First-principles data

Within HSE06, ordered Sr0.5Ca0.5Te0.5Se0.5 (P4/nmm, No. 129) is found to have a calculated band gap of 2.43 eV. Within r²SCAN+rVV10 with HSE06 band edges, Br on As's site in zinc-blende InAs (F-43m) (in the growth that favours it most) is found to have a formation energy with Fermi level at valence band top (charge +2) of -0.01 eV, a formation energy with Fermi level at valence band top (charge +1) of 0.41 eV and a formation energy with Fermi level at valence band top (charge 0) of 0.83 eV. Ra2ZrSnO6 (Fm-3m) was studied in r2SCAN, where its electrons per atom (filled shells, O 2p) equals 5.1 and its band centre from the valence band top (filled shells, O 2p) equals -1.55 eV. GeMgPt2 (Cmcm, No. 63) was studied in r2SCAN, where its interband ε2 (3 eV) equals 12 and its interband ε2 (5 eV) equals 7.8. Within r2SCAN, C6H14N4S2 (P-1, No. 2) is found to have a r2SCAN gap without the coupling of 4.75 eV. CaF6NaTm (P3, No. 143) was studied in r2SCAN, where its distance to the next valence band equals 0.01 eV. Within r2SCAN, AuHfPtRh (I-4m2, No. 119) is found to have an interband ε2 (3 eV) of 15 and an interband ε2 (5 eV) of 13. Within r²SCAN+U and HSE06, Y3Fe5O12 (Ia-3d) is found to have a strongest infrared line of 306 cm-1, a strongest infrared line's intensity of 4236 km/mol, a total infrared intensity of 17256 km/mol and a highest polar longitudinal frequency of 715 cm-1. AgBiAuSe3 (P21/m) was studied in r²SCAN+rVV10, where its band centre from the Fermi level (filled shells, Au 5d) equals -4.19 eV, its electrons per atom (filled shells, Se 4p) equals 4.6 and its band centre from the Fermi level (filled shells, Se 4p) equals -2.77 eV. Within HSE06 + SOC, hole carriers in SeZn (R3m, No. 160) is found to have a Seebeck coefficient at 900 K (doping 1e+18 per cm³) of 646 μV/K, a Seebeck coefficient at 900 K (doping 1e+19 per cm³) of 448 μV/K, a Seebeck coefficient at 900 K (doping 1e+20 per cm³) of 256 μV/K and a Seebeck coefficient at 900 K (doping 1e+21 per cm³) of 105 μV/K. LiSScTe (P3m1, No. 156) (at the lattice parameters of LiLuSTe) was studied in PBEsol, where its lowest optical phonon at the zone centre (negative if imaginary) equals 105.8 cm⁻¹. Br3Zr (P6_3/mcm, No. 193) was studied in r²SCAN+rVV10 (remark: has imaginary modes; may be too low, without LO-TO splitting), where its highest phonon frequency equals 263 cm-1. Cr4NiO8Zn (Cm, No. 8) was studied in r²SCAN+U, where its field gradient Vzz (Zn) equals -0.33 ×10²¹ V/m², its field gradient's asymmetry (Zn) equals 0.89, its quadrupole coupling size (Zn) equals 0.980 MHz, its highest NQR line (Zn) equals 0.264 MHz, its field gradient Vzz (Ni) equals -6.60 ×10²¹ V/m² and its field gradient's asymmetry (Ni) equals 0.20. Within Boltzmann equation in r²SCAN, O6RuY3 (R-3, No. 148) (remark: without scattering by spins) is found to have a ratio of the best direction's lattice thermal conductivity to the worst's at 300 K by the Boltzmann equation in r2SCAN of 1.34, a lattice thermal conductivity in its worst direction at 300 K by the Boltzmann equation in r2SCAN of 6.23 W/(m K) and a mean lattice thermal conductivity in r2SCAN at 300 K of 7.6 W/(m K). Within HSE06, lanthanum on the germanium site (La_Ge) in GeLaSe4Tl (Pbca, No. 61) (remark: further charges may be stable) is found to have a transition level above valence band (+1/-1) of 0.61 eV and a transition level below conduction band (+1/-1) of 1.38 eV. Within r2SCAN, GeO8Zr3 (I-42m, No. 121) (under an applied pressure of 4.5 GPa) is found to have a mean electron mass of 1.26 m_e. Within r2SCAN, CuMn4S8 (F-43m, No. 216) is found to have a states at the Fermi level per eV per atom of its element (Cu 3d) of 0.11, a states at the Fermi level per eV per atom of its element (Mn 3d) of 0.39 and a states at the Fermi level per eV per atom of its element (S 3p) of 0.27. Hole carriers in BiF5Zn (C2/c, No. 15) was studied in HSE06 + SOC, where its Seebeck coefficient at 600 K (doping 1e+18 per cm³) equals 741 μV/K, its Seebeck coefficient at 600 K (doping 1e+19 per cm³) equals 542 μV/K, its Seebeck coefficient at 600 K (doping 1e+20 per cm³) equals 344 μV/K and its Seebeck coefficient at 600 K (doping 1e+21 per cm³) equals 145 μV/K. Within r²SCAN+rVV10, the (0 1 1) surface plane of β-Cl4Re (outermost layer Cl, subsurface Cl, Cl and Cl) is found to have an outer atoms move out from slab middle (Cl) of 0.03 Å. Within r²SCAN+rVV10, BrFIRb3 (C2/m, No. 12) is found to have a quadrupole coupling size (Br) of 6.84 MHz, a highest NQR line (Br) of 3.80 MHz, a field gradient Vzz (F) of 0.49 ×10²¹ V/m² and a field gradient's asymmetry (F) of 0.88. Hole carriers in In2O9Sc4 (P-3c1, No. 165) was studied in HSE06 + SOC, where its Seebeck coefficient at 300 K (doping 1e+18 per cm³) equals 726 μV/K, its Seebeck coefficient at 300 K (doping 1e+19 per cm³) equals 528 μV/K, its Seebeck coefficient at 300 K (doping 1e+20 per cm³) equals 332 μV/K and its Seebeck coefficient at 300 K (doping 1e+21 per cm³) equals 155 μV/K. FeTi4 (I4/mmm, No. 139) was studied in r²SCAN + SOC, where its magnetic anisotropy constant equals 0.0063 MJ/m³ and its magnetic anisotropy energy equals 0.0015 meV per magnetic atom. Hf2Pd (I4/mmm, No. 139) was studied in G0W0 from r²SCAN, where its lifetime of electrons at 2 eV by G0W0 equals 7.4 fs, its inelastic mean free path of electrons at 2 eV by G0W0 equals 2.4 nm, its inelastic mean free path of electrons at 5 eV by G0W0 equals 0.7 nm, its lifetime of holes at 2 eV by G0W0 equals 3.2 fs and its inelastic mean free path of holes at 2 eV by G0W0 equals 1.5 nm. Within r²SCAN+rVV10, Br6SSn4 (C2/m, No. 12) is found to have an electrons per atom (filled shells, Sn 5s) of 1.9, a band centre from the valence band top (filled shells, Sn 5s) of -5.26 eV, an electrons per atom (filled shells, Sn 5p) of 1.5, an electrons per atom (filled shells, S 3p) of 4.6, a band centre from the valence band top (filled shells, S 3p) of -3.03 eV and an electrons per atom (filled shells, Br 4p) of 5.4. Within HSE06, Bi3MoO7 (C2, No. 5) is found to have a calculated band gap of 2.00 eV. a-Si0.66Ba0.18Al0.16OxNy (N/(N+O) = 0.59) was studied in r²SCAN+rVV10 (remark: a learned potential made the glass), where its Cahill-Pohl minimum thermal conductivity at 300 K equals 1.2 W/(m K), its Cahill-Pohl minimum thermal conductivity at high temperature equals 1.4 W/(m K), its longitudinal speed of sound equals 6.68 km/s and its transverse speed of sound equals 3.77 km/s. Within r2SCAN, PdPt2Sn4 (C2/m, No. 12) is found to have a permittivity at 633 nm (ε1) of -5.5 and a permittivity at 633 nm (ε2) of 21. Within r2SCAN, Co7Ir3 (Amm2) is found to have a mean Bader charge (Co) of 0.25 e and a mean Bader charge (Ir) of -0.58 e. Within r²SCAN+rVV10, α-AlAsO4(01-12) grown on orthorhombic YAlO3(100) is found to have a work of separation of 1.84 J/m² and a shortest distance across of 1.82 Å. Within r2SCAN, Fe4ScZn (F-43m, No. 216) is found to have a unscreened plasma energy of free electrons of 3.73 eV, a lowest plasmon of 14.57 eV, a plasmonic quality −ε1/ε2 at 633 nm of 0.22, a sunlight absorbed by an opaque piece of 37 %, a daylight through a 10 nm film of 25 % and a mean interband ε2 from 800 to 2500 nm of 53. Within r²SCAN+rVV10, BrLiO3 (P2_1, No. 4) is found to have a mean electron mass of 5.40 m_e. Within HSE06, the aluminum-nitrogen pair (Al_Zn–N_O) in GaInO4Zn (P2/m, No. 10) (long-range-ordered alloy) is found to have a net spin moment (charge +1) of 1 μB and a net spin moment (charge 0) of 0 μB.